- Ag3HgPO4 in P1, triclinic: HSEsol cell volume V (9 atoms) 128.8 Å³
- In2Ga2NSb3 in Pmm2, orthorhombic: rMS-RPBEl cell volume V 213.6 Å³, number of formula units Z 1
- Ba2Sn3O8 in C2/m, monoclinic: PBEsol+D3 cell volume V 422.5 Å³, number of formula units Z 2
- MoSi2-type Au2Al: PET-OMat-S (machine-learned potential) cell volume V (Z = 2) 100.4 Å³
- fcc Ag: PET-OMat-S (machine-learned potential) cell volume V (4 atoms) 71.45 Å³
- CsSrGaF6 in F-43m, cubic: PBE cell volume V 678.2 Å³, number of formula units Z 4, volume per atom 18.84 Å³
- La2ZnNiO6 in R-3, rhombohedral: r2SCAN+U cell volume V (hexagonal axes) 345.3 Å³, number of atoms in the cell 30
- InAl5P3N3 in P3m1: PET-MAD-S 1.6 (machine-learned potential) cell volume V (Z = 1) 190.8 Å³
- GaTeI in Pmn21, orthorhombic: rev-vdW-DF2 cell volume V 210.2 Å³, number of formula units Z 2, volume per atom 35.03 Å³
- Sr2NI in R-3m, rhombohedral: r²SCAN cell volume V (hexagonal axes) 324.5 Å³, number of atoms in the cell 12
- Ag3Sn in Fm-3m: PBEsol cell volume V (16 atoms) 293.4 Å³
- Mg3ZnSn2O8 in R-3m, rhombohedral: PBEsol cell volume V (hexagonal axes) 476.9 Å³, number of formula units Z 3
- BiSO3F in P21/m, monoclinic: r²SCAN cell volume V 207.6 Å³, number of atoms in the cell 12
- LuBe2Si2 in I4/mmm, tetragonal: r²SCAN cell volume V 141.6 Å³, number of atoms in the cell 10
- ZrTiPd2Si2 in P-4m2, tetragonal: Hartree-Fock cell volume V 109.6 Å³, number of formula units Z 1
- Li4Mn2N2S in I4/mmm, tetragonal: r2SCAN+rVV10 cell volume V (18 atoms) 206.3 Å³, volume per atom 11.46 Å³
- LaCe3In2Ge4 in Amm2, orthorhombic: PBEsol cell volume V (20 atoms) 475.7 Å³, volume per atom 23.78 Å³
- turquoise (CuAl6(PO4)4(OH)8·4H2O): r2SCAN+U cell volume V (Z = 1) 458.1 Å³
- GeSi7 in Cm, monoclinic: PET-OMAD-S (machine-learned potential) cell volume V (16 atoms) 325.1 Å³
- Ga8Zr2N9 in P3m1, trigonal: r²SCAN cell volume V (Z = 1) 231.0 Å³
- hexagonal NiSb: r²SCAN cell volume V 68.48 Å³, number of formula units Z 2
- TaTiRe2 in P2/m: PBEsol cell volume V 61.69 Å³, number of atoms in the cell 4
- Sc3C2O in P-3m1, trigonal: r²SCAN cell volume V (Z = 1) 73.62 Å³, volume per atom 12.27 Å³
- Hf3ZrO8 in Pmmm: PBEsol cell volume V 127.4 Å³, number of formula units Z 1, volume per atom 10.62 Å³
- Cu2HgSnSe2Te2 in Fmm2, orthorhombic: LDA cell volume V (Z = 4) 840.6 Å³
- BaIrIn in P21/c, monoclinic: r²SCAN cell volume V (12 atoms) 358.8 Å³
- BiTiO3 in P63/mmc, hexagonal: SevenNet-0 (machine-learned potential) cell volume V (10 atoms) 140.3 Å³
- NiCu5 in Cmmm, orthorhombic: MEAM (force field) cell volume V 139.7 Å³, number of atoms in the cell 12, volume per atom 11.65 Å³
- cubic HfO2 in Fm-3m, cubic: LDA (remark: doubtful) cell volume V 123.9 Å³, number of atoms in the cell 12
- YAl2Si2 in P-3m1, trigonal: optB88-vdW cell volume V 100.8 Å³, number of formula units Z 1
- Nb2C3 in Cmcm, orthorhombic: PBEsol cell volume V 197.5 Å³, number of formula units Z 4, volume per atom 9.873 Å³
- NdPtSn in P-62m, hexagonal: r²SCAN cell volume V 206.9 Å³, number of atoms in the cell 9